Within PBEsol, hexagonal Al1 Nb3 O6 in P6$_3$/mcm is found to have a calculated density of 6.18 g/cm3. Within PBEsol, A15 V$_3$Ir in Pm$\bar{3}$n is found to have a near-Fermi-level density of states (DOS, window half-width ≈ 0.2 eV) of 0.686 states/eV per atom. Within PBEsol on HSE06 bands + SOC, trigonal N2 S1 Zr2 in P$\bar{3}$m1 is found to have a 300 K ab-plane hole mobility μ$_h$ of 196.3 cm²/Vs, an out-of-plane (c-axis) hole mobility at 300 K of 233.5 cm²/Vs, an average hole mobility in the strained plane at 300 K of 196.3 cm²/Vs and a hole mobility μ$_⊥$ at 300 K (perpendicular to the strain plane) of 233.5 cm²/Vs. An ultrathin sheet of trigonal S1 Se1 Ti1 in P3m1 (layer count 1) was studied in PBE+D3(BJ), where its cleavage energy equals 0.5 J m⁻².